formula  space group  case  theory  remark  substitution energy E_sub [eV]
Mo₂Si₅Ti₄  C2/c  C(Si) defect (next to 4 Mo, 2 Si and 4 Ti), substitution level 1/20  PBEsol  -  3.37
Ca₂Ge₃MgPt₄  C222  Ni(Pt) defect (site 2 of 3), substitution level 1/12  PET-OMat-S (machine-learned potential)  doubtful  0.51
Ga₂Te₅  I4/m  Zr(Ga) defect, substitution level 1/8  PBEsol  -  -0.06
Te₆Zr₅  P-3m1  Nb(Zr) defect (site 1 of 4), substitution level 1/15  WC  doubtful: it includes the strain energy of another functional's geometry  1.59
AuCoSn₆  R-3  Ag(Au) defect, substitution level 1/4  r2SCAN  -  0.62
Cu3SbSe4  I-42m  Zr substituting for Sb, 1 in 4  HSE06  -  -2.66
Sr2AlNbO6  Fm-3m  Fe substituting for Nb, 1 in 4  r2SCAN  -  7.17
HgSe₃Zn₂  P3m1  Fe(Zn) defect (site 4 of 4), substitution level 1/12  r2SCAN+rVV10  doubtful: the run may have ended in a false, metastable or unconverged electronic or spin state  1.33
CdS  Cm  As substituting for S (site 4 of 6), 1 in 24  HSE06  doubtful: it includes the strain energy of another functional's geometry  2.56
ilmenite-type O₃SiZn  -  Cd(Zn) defect, substitution level 1/8  MACE-MPA-0+D3(BJ) (machine-learned potential)  -  1.07
GaIn₈Pt₃  Pm-3m  Co(Pt) defect, substitution level 1/6  r2SCAN+rVV10  -  2.13
Bi₂CaIn₂  P6₃/mmc  Ta(Ca) defect, substitution level 1/6  r2SCAN  doubtful: it includes the strain energy of another functional's geometry  5.52
O₅SiTiZn  Cc  In(Zn) defect, substitution level 1/4  PBEsol  -  1.06
Ca₃Hf₂N₆Ta  C2/m  Zr(Hf) defect, substitution level 1/6  HSE06  -  0.11
Pd₃S₈  R-3  P(S) defect (4-fold site), substitution level 1/24  LDA  doubtful: it includes the strain energy of another functional's geometry  -0.15
Fr2VOF5  I4mm  S substituting for O, 1 in 4  GAM  doubtful: it includes the strain energy of another functional's geometry  2.63
Au₃Cu₂  I4/mmm  Li(Cu) defect, substitution level 1/10  MACE-MPA-0 (machine-learned potential)  -  -1.07
rhombohedral CuO₂Sc  -  Ta(Cu) defect, substitution level 1/7  r2SCAN+rVV10  -  1.12
CdO₂Zn  P-4m2  Hg(Zn) defect, substitution level 1/8  r2SCAN  -  2.93
AuBiMgTe₃  P2₁/m  Cd(Mg) defect, substitution level 1/4  r2SCAN  -  0.87
GeNi₃S₄  I-42m  Al(Ni) defect (site 1 of 2), substitution level 1/12  PET-OMat-S (machine-learned potential)  -  -0.95
Cd₂MgTe₄Zn  R3m  P(Te) defect (next to 1 Cd and 3 Zn), substitution level 1/16  PBEsol+D3(BJ)  doubtful: it includes the strain energy of another functional's geometry  1.35
Cd₅MgSe₆  R3  As(Se) defect (site 2 of 4), substitution level 1/12  PBEsol  -  2.05
A15 Mo₃Pt  -  Zn(Pt) defect, substitution level 1/8  PET-OMat-S (machine-learned potential)  -  0.78
AlGa₃P₃Sb  Amm2  Sn(Al) defect, substitution level 1/4  r2SCAN+rVV10  -  1.92
Sc2Pd5Al  Pbam  La substituting for Sc, 1 in 8  r2SCAN  -  1.15
Pt₆SnTi  P4/mmm  Pb(Sn) defect, substitution level 1/4  r2SCAN  -  1.05
TaIr  Pmma  Ti substituting for Ir (site 1 of 2), 1 in 12  LDA  doubtful: it includes the strain energy of another functional's geometry  1.38
pyrochlore Ca₂O₇Sb₂  -  Bi(Sb) defect, substitution level 1/8  LDA  doubtful: it includes the strain energy of another functional's geometry  2.40
At₃Cd  C2  Te(At) defect (site 1 of 4), substitution level 1/24  MS1  doubtful: it includes the strain energy of another functional's geometry  1.66
Al₆MoZr  P4/mmm  Hf(Zr) defect, substitution level 1/4  r2SCAN-L  -  0.32
D019 Fe₃Sn  P6₃/mmc  Zn(Fe) defect, substitution level 1/18  PET-OMat-S (machine-learned potential)  -  0.43